First-principles data

- cubic cobalt metal [Fm-3m]: r²SCAN cell volume V 43.36 Å³, number of atoms in the cell 4
- rhombohedral intermetallic BaCa2Zn2Sn2 [R-3m]: r²SCAN volume of the conventional unit cell (hexagonal axes) 596.8 Å³, number of atoms in the cell 21
- RuTe2 [Pa-3]: SevenNet-l3i5 (machine-learned potential) cell volume V (Z = 4) 270.4 Å³
- orthorhombic cadmium zinc telluride CdZn3Te4 [Amm2]: Stillinger-Weber (force field) volume of the conventional unit cell 474.9 Å³, number of formula units Z 2
- cubic gallium carbide Ga4C [P-43m]: rev-vdW-DF2 unit cell volume (Z = 1) 81.82 Å³, volume per atom 16.36 Å³
- orthorhombic copper zinc fluoride CuZnF4 [Cmmm]: LDA unit cell volume (12 atoms) 130.3 Å³, volume per atom 10.86 Å³
- rhombohedral KNaBeGeBr6 [R3]: PET-MAD-S 1.6+D3(BJ) (machine-learned potential) conventional cell volume (hexagonal axes) 962.8 Å³, number of formula units Z 3, volume per atom 32.09 Å³
- trigonal ZrPt2S3Se3 [P3m1]: r2SCAN+D3(BJ) unit-cell volume (9 atoms) 188.9 Å³
- CaC2-type LuC2 [I4/mmm]: HSE unit cell volume (6 atoms) 77.70 Å³
- monoclinic C7H7ClCoN2O4 [C2/c]: r2SCAN+rVV10 volume of the conventional unit cell (Z = 4) 887.9 Å³
- monoclinic strontium manganese tantalum oxide SrMnTaO5 [C2/c]: r2SCAN+U conventional cell volume (Z = 4) 430.7 Å³, volume per atom 13.46 Å³
- rhombohedral rubidium thallium oxide RbTlO [R3m]: MS0 unit cell volume (hexagonal axes, Z = 3) 221.9 Å³, volume per atom 24.66 Å³
- rhombohedral WSSe [R3m]: r2SCAN+D3(BJ) conventional cell volume (hexagonal axes, 9 atoms) 172.4 Å³, volume per atom 19.16 Å³
- AsS [Pbcn]: r2SCAN+rVV10 volume of the unit cell (Z = 32) 1428 Å³
- monoclinic Sc9Hf11C4N16 [C2/m]: r²SCAN unit cell volume (80 atoms) 932.8 Å³
- ZrPtS4 [P2/m]: SevenNet-l3i5+D3(BJ) (machine-learned potential) conventional cell volume 116.2 Å³, number of formula units Z 1, volume per atom 19.36 Å³